Simulation summary

GGA-PBEsol run on HfGeO₄ [I4₁/amd, No. 141] finished: volume of the unit cell = 278.3 Å³, number of atoms in the cell = 24
r²SCAN+rVV10 run on KAs4O6At [P6/mmm] finished: cell volume (12 atoms) = 220.8 Å³, volume per atom = 18.40 Å³
r²SCAN+U run on FrMn₄O₈ [C2/m, No. 12] finished: volume of the conventional unit cell = 430.0 Å³, number of atoms in the cell = 26, volume per atom = 16.54 Å³
revTPSS run on Rb₂GeSe₂O₈ [R3̄m, No. 166] finished: volume of the conventional unit cell (hexagonal axes) = 612.7 Å³, number of formula units Z = 3
r²SCAN run on CaRhH₆ [R3̄m, No. 166] finished: unit cell volume (hexagonal axes, Z = 3) = 204.0 Å³, volume per atom = 8.500 Å³
r²SCAN run on Rh₂InP [Pmmn, No. 59] finished: conventional cell volume = 130.7 Å³, number of formula units Z = 2
r²SCAN+D3(BJ) run on Al₃B₅As₈ [P3m1, No. 156] finished: unit cell volume = 267.4 Å³, number of atoms in the cell = 16
PET-OMAD-S (machine-learned potential) run on V₂Pd [Fmmm, No. 69] finished: volume of the conventional unit cell (12 atoms) = 161.3 Å³, volume per atom = 13.44 Å³